r2SCAN+rVV10 gives ZrNbTe4 (C2/m) a cell volume V (12 atoms) of 345.1 Å³ and a volume per atom of 28.76 Å³.
r2SCAN predicts that InTaS2 (P-6m2) has a cell volume V (4 atoms) of 83.80 Å³.
r2SCAN+U+rVV10 predicts that FeAg2I4 (I-42m, tetragonal) has a cell volume V (Z = 2) of 499.7 Å³.
r2SCAN+rVV10 gives barium diselenide (BaSe2) (I41/amd, tetragonal) a cell volume V of 394.3 Å³ and a number of formula units Z of 4.
r2SCAN gives SnAg3Mg (Cmcm, orthorhombic) a cell volume V of 378.2 Å³ and a number of atoms in the cell of 20.
PBEsol gives ZrAg6Al (P4/mmm) a cell volume V of 138.3 Å³ and a number of formula units Z of 1.
r2SCAN+rVV10 predicts that Na2MgSn (P63/mmc) has a cell volume V of 217.8 Å³ and a number of atoms in the cell of 8.
r2SCAN predicts that GaAlZnO4 (Imma, orthorhombic) has a cell volume V of 276.3 Å³ and a number of formula units Z of 4.
r2SCAN predicts that ScBa2Cl7 (P21, monoclinic) has a cell volume V of 1157 Å³, a number of formula units Z of 4 and a volume per atom of 28.92 Å³.
PBEsol predicts that copper(II) sulfide (CuS) (P63mc, hexagonal) has a cell volume V (4 atoms) of 67.86 Å³.
r2SCAN predicts that Re2SiB (Cmcm, orthorhombic) has a cell volume V (Z = 4) of 186.9 Å³.
r2SCAN predicts that TcBa4O6 (I4/mmm, tetragonal) has a cell volume V of 389.6 Å³ and a number of atoms in the cell of 22.